DFT results

| Crystal | Symmetry | Method | Result |
|---|---|---|---|
| AuNi<sub>2</sub>Sc<sub>8</sub> | C2/m, monoclinic | r2SCAN meta-GGA | Fermi-level DOS projected onto Sc 3d orbitals (per eV per Sc atom) 0.77; Fermi-level DOS projected onto Ni 3d orbitals (per eV per Ni atom) 0.25; Fermi-level DOS projected onto Au 5d orbitals (per eV per Au atom) 0.065 |
| SnYSe | I4/mmm, tetragonal | r2SCAN+rVV10 | Fermi-level DOS projected onto Y 4d orbitals (per eV per Y atom) 0.49; Fermi-level DOS projected onto Sn 5s orbitals (per eV per Sn atom) 0.041; Fermi-level DOS projected onto Sn 5p orbitals (per eV per Sn atom) 0.48; Fermi-level DOS projected onto Se 4p orbitals (per eV per Se atom) 0.089 |
| CuPdZrHf | Amm2, orthorhombic | r2SCAN meta-GGA | Fermi-level DOS projected onto Hf 5d orbitals (per eV per Hf atom) 0.86; Fermi-level DOS projected onto Zr 4d orbitals (per eV per Zr atom) 1.13; Fermi-level DOS projected onto Pd 4d orbitals (per eV per Pd atom) 0.16; Fermi-level DOS projected onto Cu 3d orbitals (per eV per Cu atom) 0.13 |
| Y4RhAg3 | P4/mmm | r2SCAN meta-GGA | Fermi-level DOS projected onto Y 4d orbitals (per eV per Y atom) 0.78; Fermi-level DOS projected onto Rh 4d orbitals (per eV per Rh atom) 0.46; Fermi-level DOS projected onto Ag 4d orbitals (per eV per Ag atom) 0.066 |
| LaRu2Sb2 | P4/nmm | r2SCAN meta-GGA | Fermi-level DOS projected onto La 5d orbitals (per eV per La atom) 0.64; Fermi-level DOS projected onto La 4f orbitals (per eV per La atom) 0.097; Fermi-level DOS projected onto Ru 4d orbitals (per eV per Ru atom) 0.69; Fermi-level DOS projected onto Sb 5s orbitals (per eV per Sb atom) 0.045; Fermi-level DOS projected onto Sb 5p orbitals (per eV per Sb atom) 0.29 |
| MoNb<sub>5</sub>Sb<sub>2</sub> | P-4m2, tetragonal | r2SCAN meta-GGA | Fermi-level DOS projected onto Nb 4d orbitals (per eV per Nb atom) 0.45; Fermi-level DOS projected onto Mo 4d orbitals (per eV per Mo atom) 0.49; Fermi-level DOS projected onto Sb 5s orbitals (per eV per Sb atom) 0.007; Fermi-level DOS projected onto Sb 5p orbitals (per eV per Sb atom) 0.052 |
| PtZr<sub>6</sub>Sb<sub>2</sub> | P-62m, hexagonal | r2SCAN meta-GGA | Fermi-level DOS projected onto Zr 4d orbitals (per eV per Zr atom) 0.83; Fermi-level DOS projected onto Pt 5d orbitals (per eV per Pt atom) 0.17; Fermi-level DOS projected onto Sb 5s orbitals (per eV per Sb atom) 0.006; Fermi-level DOS projected onto Sb 5p orbitals (per eV per Sb atom) 0.061 |
| MnFe6Ga6 | Immm | r2SCAN meta-GGA | Fermi-level DOS projected onto Mn 3d orbitals (per eV per Mn atom) 0.13; Fermi-level DOS projected onto Fe 3d orbitals (per eV per Fe atom) 0.43; Fermi-level DOS projected onto Ga 4s orbitals (per eV per Ga atom) 0.024; Fermi-level DOS projected onto Ga 4p orbitals (per eV per Ga atom) 0.20 |